Calculated properties

compound	symmetry	theory	remark	result
NbFeF6	Fm-3m	DFT (r2SCAN)	-	cell volume (32 atoms) 511.0 Å³; volume per atom 15.97 Å³
MgCs4As2	R-3m	LAK	-	cell volume (hexagonal axes, 21 atoms) 1051 Å³
CaF2	Fm-3m	DFT (r2SCAN)	-	cell volume (Z = 4) 160.9 Å³
Pb3Se2Br2	P-1	DFT (r2SCAN)	-	cell volume 245.5 Å³; number of atoms in the cell 7
Sc8CuRuRh2	I4/mmm	DFT (r2SCAN)	-	cell volume (Z = 2) 478.5 Å³
ZnMgO2	Cm	SevenNet-l3i5+D3(BJ) (machine-learned potential)	-	cell volume 288.6 Å³; number of formula units Z 6
ReLi2Br6	P-31m	rVV10	not the ground state	cell volume (Z = 1) 232.2 Å³
MgB	Cmcm	DFT (r2SCAN)	-	cell volume (8 atoms) 98.08 Å³
IrFeMoGe	F-43m	DFT-PBEsol	not the ground state	cell volume (Z = 4) 215.5 Å³
GeS2	I-42d	TM	-	cell volume 274.3 Å³; number of formula units Z 4
SnPb2SiAs4	I-42m	DFT-PBEsol	-	cell volume 472.8 Å³; number of formula units Z 2
SnAlNb6	Pm-3	PET-MAD-S 1.6 (machine-learned potential)	-	cell volume 145.5 Å³; number of atoms in the cell 8
HgTe	F-43m	Stillinger-Weber (force field)	-	cell volume (Z = 4) 269.6 Å³; volume per atom 33.70 Å³
kesterite-type SnZnCu2S4	-	PET-OMat-S (machine-learned potential)	-	cell volume (16 atoms) 325.5 Å³
Sc3Y2N5	Immm	DFT-PBE	-	cell volume (20 atoms) 258.0 Å³
Sc2Sn2Te5	P-3m1	vdW-DF2	-	cell volume (9 atoms) 317.5 Å³; volume per atom 35.27 Å³
V3PdO9	C2/c	DFT (r2SCAN)	-	cell volume 799.8 Å³; number of formula units Z 4; volume per atom 15.38 Å³
YMg6Ca	P-6m2	r2SCAN-L	-	cell volume 201.1 Å³; number of atoms in the cell 8
CuAu-ordered GaAlN2	P-4m2	DFT (r2SCAN)	-	cell volume 44.27 Å³; number of atoms in the cell 4; volume per atom 11.07 Å³
YLaSe3	Pnma	DFT (r2SCAN)	-	cell volume 571.3 Å³; number of formula units Z 4
Zn2Mg2S3Se	Amm2	MACE-MPA-0+D3(BJ) (machine-learned potential)	-	cell volume 348.4 Å³; number of formula units Z 2; volume per atom 21.78 Å³
Na2Cl3F6	C2/c	DFT (r2SCAN)	-	cell volume (Z = 4) 775.3 Å³
La5K7H2O10	R-3m	DFT (r2SCAN)	-	cell volume (hexagonal axes) 1368 Å³; number of formula units Z 3; volume per atom 19.00 Å³
Hf2SeSH4	P4/mmm	rev-vdW-DF2	-	cell volume 294.9 Å³; number of formula units Z 2; volume per atom 18.43 Å³